Calculated properties

r²SCAN+rVV10 run on glassy Hf27.3Si6O66.7 (remark: a learned potential made the glass) finished: phonon heat capacity C_v(100 K) in the harmonic approximation = 0.124 J g⁻¹ K⁻¹, phonon heat capacity C_v(150 K) in the harmonic approximation = 0.184 J g⁻¹ K⁻¹, phonon heat capacity C_v(200 K) in the harmonic approximation = 0.232 J g⁻¹ K⁻¹, phonon heat capacity C_v(250 K) in the harmonic approximation = 0.269 J g⁻¹ K⁻¹, phonon heat capacity C_v(300 K) in the harmonic approximation = 0.297 J g⁻¹ K⁻¹, phonon heat capacity C_v(400 K) in the harmonic approximation = 0.334 J g⁻¹ K⁻¹
r²SCAN run on Ga2Pd2Pt3 (C2/m, #12) finished: CIE 1976 lightness = 82, a* value = 0.00, CIELAB b* = 4, C* (CIELAB color) = 4
r²SCAN and r²SCAN+rVV10 run on C3H4AgN3 (Pna21, #33) finished: ε_inf = 3.16, ionic contribution to the dielectric constant = 0.88, refr. index = 1.78, n_max − n_min = 0.206, sub-bandgap reflectance = 0.079, electronic dipole polarizability = 10.7 Å³ per formula unit
r²SCAN run on Ge3Si3Sn2 (Amm2, #38), neutral interstitial H (H_i), 32-atom host supercell, chemical potentials taken from the elemental phases finished: energy of formation = 1.32 eV
HSE06 run on HfO6V2 (C2/m, #12) finished: volume = 13.6 Å³/atom
r²SCAN run on CoRh5Zn4 (P4/mmm, #123) finished: volume = 13.3 Å³/atom
PET-OMat-S (machine-learned potential) run on TiMoRuCo3 (R3m) (remark: without LO-TO splitting) finished: maximum zone-center phonon frequency (no LO-TO splitting) = 363 1/cm
r²SCAN + SOC run on I4Rb2Se (I4/mmm, #139) finished: r2SCAN band gap with spin-orbit coupling = 1.63 eV
r²SCAN run on Tm2ZnS4 (Pnma) finished: formation energy = -1.99 eV per atom
r²SCAN run on ZrVMn (Amm2) finished: highest spin moment in any atom-centred sphere = 3.00 μ_B
r²SCAN run on IrLi2PdSc2Sn2 (P-4m2, #115), 193Ir Mössbauer effect finished: Ir isomer shift relative to Ir metal = 0.18 mm/s
r²SCAN run on ScP5 (P21/m) finished: hole effective mass at 5° from the normal to the bc plane = 0.69 m₀, b-axis hole effective mass = 0.76 m₀, effective mass of holes at 5° to the c-axis = 1.0 m₀
r²SCAN run on Al4Au3Ca2Mg (P-4m2, #115) finished: formation energy = -0.57 eV per atom
r²SCAN+rVV10 run on Ba2PaS5Zn (Cmc21, #36) finished: formation energy relative to the convex hull = 14 meV per atom, E_coh per atom = 5.13 eV per atom, theoretical density = 5.14 g/cm³, formation enthalpy with spin-orbit coupling = -1.976 eV per atom
r²SCAN run on CsGaO6Se2 (C2/m, #12) finished: conduction-band density-of-states effective mass = 4.3 m₀, 300 K effective density of conduction-band states N_C = 2.2e+20 cm^-3, gap to the next-higher conduction band = 0.04 eV, hole effective mass = 13 m₀, valence-band density-of-states effective mass = 9.0 m₀, effective density of states at the valence band edge at 300 K = 6.8e+20 cm^-3
r²SCAN+U run on FeO4PaRb (Imma, #74) finished: electron effective mass m* = 8.30 m₀
r²SCAN with HSE06 band edges run on chalcopyrite-type CuN2P, Cu-site Zn (Zn_Cu) finished: trap level E_t − E_v (+/0) = 3.23 eV, trap depth E_c − E_t (+/0) = 0.05 eV
r²SCAN run on In3Mg2Rh3 (Immm, #71) finished: DOS at the Fermi level = 0.32 per eV per atom
r²SCAN+rVV10 run on P63/mmc Nd(0001) on R-3m KErTe2(10-14) (remark: this method failed a lab check: work of separation) finished: work of interfacial separation = 1.09 J/m2
HSE06 + SOC run on CuScSe3Sr (P21/m, #11), p-type carriers finished: Seebeck coefficient (1e+18 cm⁻³ doping, 900 K) = 656 μV/K, Seebeck coefficient (1e+19 cm⁻³ doping, 900 K) = 465 μV/K, Seebeck coefficient (1e+20 cm⁻³ doping, 900 K) = 269 μV/K, Seebeck coefficient (1e+21 cm⁻³ doping, 900 K) = 93 μV/K
r²SCAN+D4 run on CCdFO3Rb (P-6c2, #188), Rb-site Cs (Cs_Rb), 1 of 6 replaced (remark: doubtful: it includes the strain energy of another functional's geometry) finished: substitution energy = 0.14 eV
r²SCAN run on S4SeZn5 (I-4m2, #119) finished: ⟨V_Bader⟩(Zn) = 13.4 Å3, ⟨V_Bader⟩(Se) = 29.6 Å3, ⟨V_Bader⟩(S) = 26.3 Å3
r²SCAN run on EuFK2O10Si4 (P21/m, #11) finished: spin splitting between the valence band edges = 0.91 eV, conduction band edge splitting ΔE_c between spin channels = 3.72 eV
r²SCAN run on ClHg2P3 (C2/c, #15), at T = 300 K finished: cubic anharmonicity of the forces at classical thermal amplitudes as a percentage of the harmonic term = 16, four-phonon scattering as a percentage of all scattering of heat-carrying phonons = 32, percentage contribution of tunneling to thermal conductivity = 7